First-principles data

Bi2CrO6 (space group P42/mnm); r2SCAN meta-GGA; energy above the convex hull: 242 meV atom⁻¹; E_coh: 4.13 eV atom⁻¹; electronic DOS g(E_F): 0.11 per eV per atom; unenhanced Sommerfeld coefficient γ: 2.34 mJ/(mol K²); ρ_calc: 8.10 g/cm3; ΔH_f (incl. SOC): -1.237 eV atom⁻¹
Ti8NiCu3 (space group P4/mmm); r2SCAN meta-GGA; energy above the convex hull: 1 meV atom⁻¹; E_coh: 4.64 eV atom⁻¹; electronic DOS g(E_F): 0.54 per eV per atom; unenhanced Sommerfeld coefficient γ: 15.2 mJ/(mol K²); ρ_calc: 5.82 g/cm3
AgAu4Al (space group Cmmm); r2SCAN meta-GGA; energy above the convex hull: 23 meV atom⁻¹; E_coh: 3.53 eV atom⁻¹; electronic DOS g(E_F): 0.30 per eV per atom; unenhanced Sommerfeld coefficient γ: 4.20 mJ/(mol K²); ρ_calc: 14.19 g/cm3; ΔH_f (incl. SOC): -0.175 eV atom⁻¹
Mg2In5 (space group C2/c); r2SCAN meta-GGA; energy above the convex hull: 47 meV atom⁻¹; E_coh: 2.25 eV atom⁻¹; electronic DOS g(E_F): 0.45 per eV per atom; unenhanced Sommerfeld coefficient γ: 7.42 mJ/(mol K²); ρ_calc: 6.04 g/cm3
LaRh6SiSb3 (space group P-6m2); r2SCAN meta-GGA; energy above the convex hull: 7 meV atom⁻¹; E_coh: 5.19 eV atom⁻¹; electronic DOS g(E_F): 0.57 per eV per atom; unenhanced Sommerfeld coefficient γ: 14.7 mJ/(mol K²); ρ_calc: 9.95 g/cm3; ΔH_f (incl. SOC): -0.740 eV atom⁻¹
Y3Au4Ga7 (space group C2/m); r2SCAN meta-GGA; energy above the convex hull: 2 meV atom⁻¹; E_coh: 3.96 eV atom⁻¹; electronic DOS g(E_F): 0.28 per eV per atom; unenhanced Sommerfeld coefficient γ: 9.1 mJ/(mol K²); ρ_calc: 9.61 g/cm3; ΔH_f (incl. SOC): -0.697 eV atom⁻¹
Sr4SbAsN (space group Cmcm); r2SCAN+rVV10; energy above the convex hull: 99 meV atom⁻¹; E_coh: 3.75 eV atom⁻¹; electronic DOS g(E_F): 0.49 per eV per atom; unenhanced Sommerfeld coefficient γ: 8.12 mJ/(mol K²); ρ_calc: 4.53 g/cm3; ΔH_f (incl. SOC): -1.121 eV atom⁻¹
Hf4RhIn (space group P4/mmm); r2SCAN meta-GGA; energy above the convex hull: 0.0 meV atom⁻¹; E_coh: 5.99 eV atom⁻¹; electronic DOS g(E_F): 0.57 per eV per atom; unenhanced Sommerfeld coefficient γ: 7.98 mJ/(mol K²); ρ_calc: 12.65 g/cm3; ΔH_f (incl. SOC): -0.444 eV atom⁻¹
La3PtGa10 (space group Pmmm); r2SCAN meta-GGA; energy above the convex hull: 0.0 meV atom⁻¹; E_coh: 4.02 eV atom⁻¹; electronic DOS g(E_F): 0.30 per eV per atom; unenhanced Sommerfeld coefficient γ: 9.8 mJ/(mol K²); ρ_calc: 7.39 g/cm3; ΔH_f (incl. SOC): -0.741 eV atom⁻¹
Sc2WFe5B2 (space group P4/mbm); r2SCAN meta-GGA; energy above the convex hull: 198 meV atom⁻¹; E_coh: 5.30 eV atom⁻¹; electronic DOS g(E_F): 0.81 per eV per atom; unenhanced Sommerfeld coefficient γ: 19.1 mJ/(mol K²); ρ_calc: 7.80 g/cm3; ΔH_f (incl. SOC): -0.125 eV atom⁻¹
Ti3Pd3Ge2Si (space group P-62m); r2SCAN meta-GGA; energy above the convex hull: 21 meV atom⁻¹; E_coh: 5.07 eV atom⁻¹; electronic DOS g(E_F): 0.25 per eV per atom; unenhanced Sommerfeld coefficient γ: 5.31 mJ/(mol K²); ρ_calc: 7.71 g/cm3
LaScSe2 (space group R3m); r2SCAN meta-GGA; energy above the convex hull: 59 meV atom⁻¹; E_coh: 5.24 eV atom⁻¹; electronic DOS g(E_F): 0.34 per eV per atom; unenhanced Sommerfeld coefficient γ: 3.16 mJ/(mol K²); ρ_calc: 5.81 g/cm3
La3Mg2Cu4 (space group C2/m); r2SCAN meta-GGA; energy above the convex hull: 59 meV atom⁻¹; E_coh: 3.54 eV atom⁻¹; electronic DOS g(E_F): 0.65 per eV per atom; unenhanced Sommerfeld coefficient γ: 13.86 mJ/(mol K²); ρ_calc: 5.83 g/cm3
La2Pd2Al (space group P4/mbm); r2SCAN meta-GGA; energy above the convex hull: 55 meV atom⁻¹; E_coh: 4.72 eV atom⁻¹; electronic DOS g(E_F): 0.63 per eV per atom; unenhanced Sommerfeld coefficient γ: 7.35 mJ/(mol K²); ρ_calc: 7.20 g/cm3
LiB15 (space group Imma); r2SCAN meta-GGA; energy above the convex hull: 0.0 meV atom⁻¹; E_coh: 5.99 eV atom⁻¹; electronic DOS g(E_F): 0.02 per eV per atom; unenhanced Sommerfeld coefficient γ: 0.8 mJ/(mol K²); ρ_calc: 2.26 g/cm3
CrMnPt2 (space group Pmmm); r2SCAN meta-GGA; energy above the convex hull: 30 meV atom⁻¹; E_coh: 5.13 eV atom⁻¹; electronic DOS g(E_F): 0.53 per eV per atom; unenhanced Sommerfeld coefficient γ: 4.96 mJ/(mol K²); ρ_calc: 14.24 g/cm3; ΔH_f (incl. SOC): -0.597 eV atom⁻¹